Simulation summary

## MnSn2 (manganese distannide) [I4/mcm]
CHGNet 0.3.0 (machine-learned potential) results
volume of the unit cell (Z = 4): 237.9 Å³

## Er5Ni2In4 [Pbam]
PBE results
volume of the unit cell: 504.7 Å³
number of atoms in the cell: 22

## Sc2Pt4AlGe [Amm2]
r2SCAN results
volume of the unit cell: 264.1 Å³
number of formula units Z: 2
volume per atom: 16.50 Å³

## TlCrO2 [P2_1/m]
r²SCAN+rVV10 results
volume of the unit cell (Z = 4): 251.8 Å³

## Sr2In6Si [P-3m1]
PBEsol results
volume of the unit cell: 236.2 Å³
number of formula units Z: 1
volume per atom: 26.24 Å³

## PtAuAl4 [R-3m]
r2SCAN results
volume of the unit cell (hexagonal axes, Z = 3): 317.7 Å³
volume per atom: 17.65 Å³

## rock-salt lanthanum monotelluride [Fm-3m]
vdW-DF3-opt2 results
volume of the unit cell (Z = 4): 266.4 Å³

## SrPdIn4 [Cmcm]
LDA results
volume of the unit cell (Z = 4): 558.0 Å³
volume per atom: 23.25 Å³